[DFT (PBE)] Ni5Ga2Al3 (P4/mmm, #123): unit-cell volume = 122.4 Å³, number of atoms in the cell = 10
[DFT (PBEsol)] RuAu (P-3m1, #164): cell volume = 61.10 Å³, number of formula units Z = 2, volume per atom = 15.27 Å³
[hybrid DFT (HSE06)] Sc5SiSe3S (Cm): volume of the unit cell = 394.5 Å³, number of atoms in the cell = 20
[DFT (r2SCAN)] NbFePt2 (P4/mmm, #123): volume of the conventional unit cell = 59.65 Å³, number of atoms in the cell = 4
[r2SCAN+D3(BJ)] Ti2PdN (R-3m, #166): cell volume V (hexagonal axes) = 149.7 Å³, number of formula units Z = 3
[DFT (r2SCAN)] V3Zn2Ga2Al5 (P4/mmm, #123): cell volume = 170.0 Å³, number of formula units Z = 1, volume per atom = 14.17 Å³
[hybrid DFT (HSE06)] Mg2AgInSe4 (Cm): cell volume V (Z = 2) = 436.6 Å³, volume per atom = 27.29 Å³
[WC] Ti2FeIr (P4/mmm): conventional cell volume = 54.56 Å³, number of formula units Z = 1
[LAK] tin monocarbide (SnC) (P-4m2, #115): volume of the conventional unit cell (8 atoms) = 152.6 Å³
[PET-MAD-S 1.6 (machine-learned potential)] CsRbCdSnCl6 (R3, #146): conventional cell volume (hexagonal axes, 30 atoms) = 933.8 Å³
[DFT (PBE)] MnCdGa4 (I4/mcm, #140): conventional cell volume = 443.0 Å³, number of atoms in the cell = 24
[rev-vdW-DF2] NaSnN (P6_3mc, #186): volume of the unit cell (Z = 2) = 105.7 Å³, volume per atom = 17.61 Å³
[r2SCAN+rVV10] CsRb2P (P6_3/mmc, #194): unit cell volume = 332.5 Å³, number of formula units Z = 2
[DFT (r2SCAN)] Ni3O4 (Fd-3m, #227) (remark: not the ground state; doubtful): conventional cell volume (Z = 8) = 518.1 Å³, volume per atom = 9.251 Å³
[r2SCAN+rVV10] Cs3KV2O6F2 (P-3m1, #164): unit cell volume (14 atoms) = 282.5 Å³, volume per atom = 20.18 Å³
[r2SCAN+rVV10] hexagonal phosphoric anhydride (R3c, #161): volume of the conventional unit cell (hexagonal axes) = 1142 Å³, number of formula units Z = 6